Task: estimate the PET-MAD-S 1.6 (machine-learned potential) result for ordered MgS0.5Se0.5 (No. 156).
Answer: cell volume 195.9 Å³ and number of atoms in the cell 8

Q: What does MACE-MPA-0 (machine-learned potential) give for GaAlCO (No. 156)?
A: The conventional cell volume (4 atoms) is 49.62 Å³.

Q: What does AM05 give for ordered CaSe0.5Te0.5 (No. 160)?
A: The volume of the conventional unit cell (hexagonal axes) is 468.5 Å³ and the number of atoms in the cell is 12.

Task: estimate the rVV10 result for TiSTe (No. 156).
Answer: unit-cell volume 285.3 Å³ and number of formula units Z 4

Task: estimate the HSE06 result for Cu2Cr3VS8 (No. 166).
Answer: volume of the unit cell (hexagonal axes) 722.8 Å³ and number of formula units Z 3

Task: estimate the r2SCAN result for PbSi17O36 (No. 82).
Answer: volume of the conventional unit cell 1638 Å³ and number of atoms in the cell 108

Task: estimate the r2SCAN result for NaLi2VSi4O12 (No. 4).
Answer: cell volume V 444.4 Å³ and number of atoms in the cell 40

Task: estimate the r²SCAN+rVV10 result for Y4BiSb2As (No. 10).
Answer: unit cell volume 229.0 Å³ and number of atoms in the cell 8

Q: What does PBEsol give for BaSb2Al2O7 (R32)?
A: The unit-cell volume (hexagonal axes) is 614.8 Å³, the number of atoms in the cell is 36 and the volume per atom is 17.08 Å³.

Task: estimate the SCAN+rVV10 result for SbN2SeS (C2/m).
Answer: volume of the conventional unit cell 474.1 Å³, number of formula units Z 4 and volume per atom 23.71 Å³

Q: What does r2SCAN give for LaTeF (No. 186)?
A: The conventional cell volume (Z = 2) is 169.3 Å³.

Q: What does PBEsol give for Nb2Ti6Si7Ge (Pmmm)?
A: The unit cell volume is 234.9 Å³ and the number of formula units Z is 1.

Task: estimate the PBEsol result for InBr (No. 221).
Answer: cell volume (2 atoms) 57.90 Å³

Q: What does r2SCAN give for Sc2Cd3SnO8 (No. 8)?
A: The unit cell volume is 390.8 Å³ and the number of formula units Z is 2.

Task: estimate the HSE06 result for rock-salt CdS.
Answer: unit cell volume (Z = 4) 162.2 Å³

Task: estimate the HSE06 result for Sc2Co2MnFeGe4 (C222) (remark: not the ground state).
Answer: cell volume V 320.9 Å³, number of atoms in the cell 20 and volume per atom 16.05 Å³

Q: What does PBEsol give for Al6NP4As (P3m1)?
A: The cell volume V (12 atoms) is 229.0 Å³.

Task: estimate the r²SCAN+rVV10 result for alpha-Hg2MoO4 (C2/c).
Answer: cell volume (Z = 4) 446.6 Å³

Task: estimate the r²SCAN+D4 result for AgHf2Te2 (No. 139).
Answer: unit cell volume 242.6 Å³ and number of formula units Z 2

Task: estimate the PBE result for CoPtAl2 (No. 123).
Answer: conventional cell volume (4 atoms) 52.93 Å³

Q: What does r2SCAN give for Mg3InGa2 (No. 123)?
A: The unit cell volume is 119.6 Å³, the number of atoms in the cell is 6 and the volume per atom is 19.93 Å³.

Q: What does r2SCAN give for PtS (P42/mmc)?
A: The unit cell volume (4 atoms) is 75.12 Å³.

Q: What does GFN1-xTB (tight binding) give for ordered WS0.5Se1.5 (No. 164)?
A: The volume of the conventional unit cell (12 atoms) is 220.5 Å³ and the volume per atom is 18.38 Å³.

Task: estimate the PBEsol result for Ti2Nb2CoAl7 (No. 44).
Answer: volume of the conventional unit cell 363.2 Å³ and number of atoms in the cell 24

Q: What does r2SCAN give for V4Ni (No. 69)?
A: The unit cell volume (20 atoms) is 253.3 Å³.

Q: What does r2SCAN give for TiFeGa (P-62m)?
A: The unit cell volume is 127.0 Å³ and the number of atoms in the cell is 9.

Q: What does r2SCAN give for ScV2Al4 (I4/mmm)?
A: The cell volume V is 226.8 Å³, the number of atoms in the cell is 14 and the volume per atom is 16.20 Å³.

Q: What does HSEsol give for AlB2-type ScB2?
A: The cell volume V is 29.46 Å³, the number of formula units Z is 1 and the volume per atom is 9.820 Å³.

Task: estimate the r2SCAN result for CoBe5 (No. 216).
Answer: unit cell volume 191.3 Å³ and number of formula units Z 4

Q: What does r2SCAN give for BaPd3Ge (No. 74)?
A: The cell volume V (Z = 4) is 435.8 Å³ and the volume per atom is 21.79 Å³.

Q: What does PBEsol give for YInCO (No. 186)?
A: The unit cell volume (Z = 2) is 123.0 Å³.

Task: estimate the PET-MAD-S 1.6 (machine-learned potential) result for InSc2Hf (No. 123) (remark: doubtful: it relaxed to a cell whose proportions differ from the given one's by over 8%).
Answer: unit-cell volume (Z = 1) 90.94 Å³